First-principles data

| crystal | theory | shortest nearest-neighbor distance across the interface [angstrom] | potential step due to the interface dipole [eV] |
|---|---|---|---|
| Rb₂O(111) [Fm3̄m] covered by TiH₂(101) [I4/mmm] | r2SCAN+rVV10 | 2.95 | 2.53 |